DFT results

crystal & space group & functional & electrons per atom (filled shells, Co 3d) & band centre from the valence band top (filled shells, Co 3d) [eV] & electrons per atom (filled shells, Nb 4d) & band centre from the valence band top (filled shells, Nb 4d) [eV] & electrons per atom (filled shells, O 2p) & band centre from the valence band top (filled shells, O 2p) [eV] \\
\hline
Ca$_2$CoNbO$_6$ & P2$_1$/m & r2SCAN+U & 6.8 & -4.62 & 2.6 & -3.98 & 5.1 & -2.32 \\